Simulation summary

Crystal	Space group	Case	Method	Remark	Result
Ag2Cu intermetallic	P4/nmm, #129	(110) facet, 8.0 Å film	DFT (r2SCAN)	-	computed band gap 0.00 eV
Ba2SiAsP	Pmmn, #59	-	hybrid DFT (HSE06)	-	computed band gap 0.00 eV
ordered LaCuAl1.5Ga1.5	C2, #5	-	DFT-PBEsol	-	longitudinal sound speed in the polycrystalline material 5.210 km/s; isotropic aggregate V_S 3.062 km/s; Debye temperature (elastic) 380.2 K
Fr2NaTlF6	Fm-3m	-	hybrid DFT (HSE06)	-	computed minimum direct energy gap 5.51 eV; computed electronic band gap E_g with SOC included 5.01 eV; computed direct gap E_g,dir with spin-orbit coupling included 5.01 eV
tetragonal YNbO4	-	O vacancy	r2SCAN with HSE06 band edges	further charges may be stable	photoluminescence linewidth at 300 K for recombination of a valence-band hole with the defect in charge state +1 0.68 eV
Cs3Ce2AcS6 (cesium cerium actinium sulfide)	C2/m, #12	-	r2SCAN+rVV10	-	energy above hull (E_hull) 5 meV/atom; E_coh 4.92 eV/atom; calculated density 4.67 g/cm3; formation energy E_f calculated with spin–orbit coupling (SOC) -2.145 eV/atom
ScZr3Co2 intermetallic	Pmc2_1, #26	-	DFT (r2SCAN)	-	AFM–PM transition temperature T_N 272 K; mean-field transition temperature T_MF 369 K
Ca3YTiNb3O12	Pc, #7	double counting: following, bands: pbesol, kelvin: 600	PBEsol+DMFT at 600 K, paramagnetic	-	energy gap from paramagnetic DMFT 0.0 eV; max. long-lived local moment m_z (DMFT, PM phase) 0.74 μ_B; largest single-axis instantaneous local moment from dynamical mean-field theory 1.65 μ_B
CaCo2As2 (calcium cobalt arsenide)	P-3m1, #164	-	PET-OMat-S (machine-learned potential)	-	average volume per atom 17.8 Å^3/atom
Ag3AmSe3 (silver americium selenide)	R-3, #148	-	DFT (r2SCAN)	-	magnitude of m_s(Am) with SOC 5.90 μ_B; total spin magnetic moment with spin-orbit coupling 5.86 μB per formula unit
Cu(001) on YF3(001) (β-YF3 structure)	-	-	r2SCAN+rVV10	-	equilibrium interfacial distance d_0 2.05 Å
NaBa4CuO4(CO3)2	I-42m	-	DFT (r2SCAN)	-	density-of-states mass of conduction electrons 2.9 mₑ; effective density of states for electrons at T = 300 K 1.3e+20 cm^-3; energy separation to the next conduction band 3.21 eV; effective hole mass 2.3 mₑ; effective hole mass for density of states calculations 4.1 mₑ; VB effective density of states at 300 K 2.1e+20 cm^-3
Ca2Zn2In	Cmmm	-	DFT (r2SCAN)	-	formation energy -0.40 eV/atom
MnV4Se8	F-43m	at 300 K	DFT (r2SCAN)	-	median mean free path of heat-carrying phonons 140 nm; median heat-carrier speed 2.3 km/s; thermal-conductivity-weighted median phonon lifetime 48 ps
InSO3H	P-1, #2	-	DD-r2SCANH	-	computed band gap 4.18 eV
ScTaP (scandium tantalum phosphide)	Pnma, #62	at 600 K	DFT (r2SCAN)	metallic, and in good metals electrons carry most of the heat; the lattice part leaves out scattering by electrons, so may be too high	lattice thermal conductivity 7.7 W/mK; k_L (no isotope scattering) 7.7 W/mK; lattice contribution to the thermal conductivity with 100 nm grains 4.9 W/mK; lattice heat diffusivity 3.2 mm²/s; volumetric heat capacity at constant volume 2.38 MJ/(m³ K); heat-capacity-weighted anharmonic linewidth (% of frequency) 1.0
Cu3Au6Ga2 intermetallic	P-1, #2	-	DFT (r2SCAN)	-	electric field gradient (EFG) V_zz at gallium nuclei 7.09 ×10²¹ V/m²; gallium electric field gradient (EFG) asymmetry parameter 0.26; absolute value of the nuclear quadrupole coupling constant of gallium 29.3 MHz; frequency of the uppermost Ga NQR line 14.8 MHz
TiTe5 (titanium telluride)	Cm, #8	-	r2SCAN+rVV10	-	average Bader charge of Ti 1.46 e; average Bader charge of Te -0.29 e
Y6TeS12	R-3	-	DFT (r2SCAN)	-	elastic constant C15 -0.5 GPa
EuGa	C2/m	-	DFT (r2SCAN)	-	reflectivity at 450 nm 46 %; reflectivity at 550 nm 52 %; reflectivity at 633 nm 54 %; reflectivity at 650 nm 54 %
AgScS2	P-3m1	-	DFT (r2SCAN)	-	m_e* 0.61 mₑ
RuAl(110)/La2SiO5(−101) (X1 oxyorthosilicate type) interface	-	-	r2SCAN+rVV10 with HSE06 band edges	-	Schottky barrier height for electrons 2.85 eV
Cmcm Pd3Te2(021) on R3m ZrCl2(0001)	-	-	r2SCAN+rVV10	-	shortest nearest-neighbour distance across the interface 2.93 Å
HoCd3 intermetallic	Cmcm, #63	-	DFT (r2SCAN)	-	hyperbolic window width 0.00 eV; average imaginary part of the interband relative permittivity (800–2500 nm) 37
Ba2Pd3Zn intermetallic	Pmm2, #25	-	DFT (r2SCAN)	-	interband contribution to ε_2 at 3 eV 9.6; interband contribution to ε_2 at 5 eV 4.0
Cu3TaSe3S	R3m, #160	-	DFT (r2SCAN)	-	m_e* 1.10 mₑ
YSc2MgCu4 intermetallic	R-3m, #166	-	DFT (r2SCAN)	-	bare plasma frequency ω_pl 3.72 eV; RMS Fermi velocity 3.94 ×10⁵ m/s; figure of merit ρ_0λ 15.5 ×10⁻¹⁶ Ω m²; lowest Drude plasma frequency 3.62 eV; ħω_p (max) 3.92 eV; figure of merit ρλ along the optimal transport axis 14.3 ×10⁻¹⁶ Ω m²
Y4RuPd3 intermetallic	P4/mmm, #123	-	DFT (r2SCAN)	-	formation energy -0.78 eV/atom
BeZn3Se2S2	Cmm2, #35	-	DFT-PBEsol	-	orientationally averaged effective hole mass (harmonic average) 0.399 mₑ; Hill-averaged shear modulus G_H 36.39 GPa; polycrystalline Young's modulus (Hill) 93.99 GPa; highest Γ-point phonon frequency of the simulation cell 484.9 1/cm; mixing energy relative to BeZn3Se4 and BeZn3S4 in the P-43m structure 10.51 meV/atom; Hill-averaged Poisson ratio 0.291
Na4HgP2	R-3m	interstitial Hg, in the growth that favours it most	r2SCAN+rVV10 with HSE06 band edges	-	midgap formation energy 0.60 eV
Sc2ZrPd4Si4 (scandium zirconium palladium silicide)	Immm, #71	-	DFT (r2SCAN)	-	shear modulus μ 82.7 GPa; elastic modulus (E) 211 GPa; Poisson's ratio (μ) 0.27; calculated density 6.76 g/cm3; bulk modulus (K) 156 GPa; elastic anisotropy (universal index) 0.05
Y2Ni2Ge (yttrium nickel germanide)	C2/c, #15	-	DFT (r2SCAN)	-	interband contribution to ε_2 at 0.5 eV 73; interband contribution to ε_2 at 0.75 eV 46; interband contribution to ε_2 at 1 eV 33; interband contribution to ε_2 at 1.25 eV 26; interband contribution to ε_2 at 1.5 eV 24; interband contribution to ε_2 at 2 eV 18